Task: estimate the r2SCAN meta-GGA result for the (21-1) surface of TaWB2 in P21/m (remark: on (21−1), next to Ta and W, at a higher saddle than the lowest, with the bond at 1.23 Å).
Answer: r²SCAN transition state energy for dissociative chemisorption of N₂ 0.45 eV